Calculated properties

- VMnN (#119): r2SCAN (remark: doubtful; another spin order may be lower) total spin moment 1.36 μB/formula unit
- Lu3Sc2Al3O12 (Ia-3d): r2SCAN total magnetic moment 0.00 μB/formula unit
- Th₂ReC₃ (#71): r2SCAN magnetic moment 0.00 μB/formula unit
- KTlBiF₆ (#143): r2SCAN total spin moment 0.00 μB per formula unit
- Na2Mg2N (R-3m): r2SCAN net magnetic moment 0.00 μB per formula unit
- SCl4 (P21/m): r²SCAN+D4 total spin moment 0.00 μB per formula unit
- AgTe2 (Pa-3): r²SCAN+rVV10 net moment per formula unit 0.00 μB
- TiMn₂S₆ (#164): r²SCAN+SOC total spin moment 5.99 μB/formula unit
- TiSi₃C₃Sn (#156): r²SCAN+rVV10 net moment per formula unit 0.14 μB
- CsAg₂ZrF₈ (#2): r2SCAN (remark: the magnetic order is undecided) total magnetic moment 1.00 μB/formula unit
- EuIr₂Ge₂ (#69): PBEsol (remark: another spin order may be lower) net moment per formula unit 6.86 μB
- yavapaiite-type SrGe(PO₄)₂ (#12): r2SCAN net moment 0.00 μB per formula unit